Simulation summary

r2SCAN gives La₅YSn₃ intermetallic [P6₃/mcm, hexagonal] a J_s of 0.20 T and a spin polarization at E_F of 35 %.